Within r2SCAN, Sr3Ga2P4 (space group Pnnm, No. 58) is found to have a mass density of 3.86 g/cm³, a signed distance to the hull of all other phases (positive above) of 25 meV atom⁻¹ and a cohesive energy of 3.76 eV atom⁻¹. In the lab, Sr3Ga2P4 (monoclinic, C2/c) shows a density of 3.931 g/cm³ (single crystal, 200 K, X-ray density).

Within r²SCAN+rVV10, SrSnAs2 (space group R-3m, No. 166) is found to have a mass density of 5.65 g/cm³, a signed distance to the hull of all other phases (positive above) of 172 meV atom⁻¹, a cohesive energy of 3.48 eV atom⁻¹ and a D(EF) of 0.19 per eV per atom.

Within r²SCAN+D4, Cu2S (space group P42_12, No. 90) is found to have a mass density of 5.39 g/cm³, a signed distance to the hull of all other phases (positive above) of 49 meV atom⁻¹ and a D(EF) of 0.03 per eV per atom. When Cu2S (phase not stated) is measured, the density is 5.6 g/cm³ (293 to 298 K).

Within r2SCAN, AgInTe2 (space group Ima2, No. 46) is found to have a mass density of 5.81 g/cm³, a signed distance to the hull of all other phases (positive above) of 38 meV atom⁻¹, a cohesive energy of 2.79 eV atom⁻¹ and a D(EF) of 0.04 per eV per atom. In experiments on AgInTe2 (I-42d), the cohesive energy is 2.68 eV per atom (heat of atomization). In experiments on AgInTe2 (chalcopyrite, I-42d), the density is 6.12 g/cm³ (X-ray).

Sr2IrH5 (space group I4mm, No. 107) was studied in r2SCAN, where its mass density equals 5.57 g/cm³, its signed distance to the hull of all other phases (positive above) equals -47 meV atom⁻¹ and its cohesive energy equals 3.50 eV atom⁻¹. Experimentally, Sr2IrH5 (fluorite-type metal lattice, Fm-3m) has a density of 5.46 g/cm³.

Within r2SCAN, K2LiNi3O8 (space group R-3m, No. 166) is found to have a mass density of 3.81 g/cm³, a cohesive energy of 4.08 eV atom⁻¹ and a D(EF) of 0.35 per eV per atom.

Mn2I3Cl (space group C2) was studied in r²SCAN+U+rVV10, where its mass density equals 4.01 g/cm³ and its signed distance to the hull of all other phases (positive above) equals 81 meV atom⁻¹.

Within r2SCAN, perovskite CsCdF3 is found to have a mass density of 5.60 g/cm³, a signed distance to the hull of all other phases (positive above) of -16 meV atom⁻¹ and a cohesive energy of 3.61 eV atom⁻¹. Experiment gives it a density of 5.639 g/cm³ (perovskite (cubic), 298 K, X-ray).

HgPtSeS (space group P2_1, No. 4) was studied in r²SCAN+rVV10, where its mass density equals 9.68 g/cm³, its signed distance to the hull of all other phases (positive above) equals 52 meV atom⁻¹ and its cohesive energy equals 3.50 eV atom⁻¹.

FeF4 (space group R-3, No. 148) was studied in r²SCAN+U+rVV10, where its mass density equals 3.43 g/cm³.

Within r²SCAN+rVV10, SrCr(BO3)2 (space group R-3, No. 148) is found to have a mass density of 3.94 g/cm³, a signed distance to the hull of all other phases (positive above) of 94 meV atom⁻¹ and a cohesive energy of 6.23 eV atom⁻¹.

Within r²SCAN+rVV10, MgBeCl4 (space group P-42c) is found to have a mass density of 2.07 g/cm³, a signed distance to the hull of all other phases (positive above) of 62 meV atom⁻¹ and a cohesive energy of 3.73 eV atom⁻¹.

PbMo6S8 Chevrel phase was studied in r2SCAN, where its mass density equals 5.99 g/cm³, its signed distance to the hull of all other phases (positive above) equals -14 meV atom⁻¹, its cohesive energy equals 4.81 eV atom⁻¹ and its D(EF) equals 0.54 per eV per atom. As measured, it has a density of 6.18 g/cm³ (Chevrel).

NbI5 (space group P-1, No. 2) was studied in r²SCAN+rVV10, where its mass density equals 5.23 g/cm³, its signed distance to the hull of all other phases (positive above) equals -47 meV atom⁻¹ and its cohesive energy equals 2.87 eV atom⁻¹. Experiment gives NbI5 (monoclinic, P21/c) a density of 5.29 g/cm³ (calculated from X-ray cell).

Within r²SCAN+rVV10, Mg2Al2PbC2 (space group P-3m1, No. 164) (no spin) is found to have a mass density of 5.31 g/cm³, a cohesive energy of 4.37 eV atom⁻¹ and a D(EF) of 0.101 per eV per atom.

Within r²SCAN+rVV10, AgGaSiTe4 (space group I-4, No. 82) is found to have a mass density of 5.48 g/cm³, a signed distance to the hull of all other phases (positive above) of 11 meV atom⁻¹ and a cohesive energy of 3.21 eV atom⁻¹.

Within r²SCAN+rVV10, HgPt2I6 (space group P1) is found to have a mass density of 7.40 g/cm³ and a cohesive energy of 2.59 eV atom⁻¹.

LaRh4Pb12 (space group Im-3, No. 204) was studied in r2SCAN, where its mass density equals 10.96 g/cm³, its cohesive energy equals 3.64 eV atom⁻¹ and its D(EF) equals 0.705 per eV per atom.

(ClOF3)2(Cl2) (space group P-1) was studied in r²SCAN+rVV10, where its mass density equals 2.40 g/cm³, its signed distance to the hull of all other phases (positive above) equals 37 meV atom⁻¹ and its cohesive energy equals 1.86 eV atom⁻¹.

Within r2SCAN, zinc blende BeSe (space group F-43m, No. 216) is found to have a mass density of 4.23 g/cm³, a signed distance to the hull of all other phases (positive above) of -939 meV atom⁻¹ and a cohesive energy of 4.10 eV atom⁻¹. When BeSe (F-43m) is measured, the density is 4.315 g/cm³ (sphalerite) and the cohesive energy is 725 kJ/mol (heats of formation).

Within r2SCAN, LiPd2InO6 (space group C2/m, No. 12) is found to have a mass density of 5.80 g/cm³ and a cohesive energy of 3.96 eV atom⁻¹.

Gd2BiAuO6 (space group P-1) was studied in r2SCAN, where its mass density equals 9.39 g/cm³, its signed distance to the hull of all other phases (positive above) equals 35 meV atom⁻¹ and its cohesive energy equals 5.33 eV atom⁻¹.

Within r2SCAN, CsLiAuSCl (space group Pnma, No. 62) is found to have a mass density of 4.17 g/cm³, a signed distance to the hull of all other phases (positive above) of 80 meV atom⁻¹ and a cohesive energy of 3.32 eV atom⁻¹.

BaSrCdSb2 (space group Cmc2_1, No. 36) was studied in r²SCAN+rVV10, where its mass density equals 5.51 g/cm³, its signed distance to the hull of all other phases (positive above) equals -28 meV atom⁻¹ and its cohesive energy equals 3.30 eV atom⁻¹.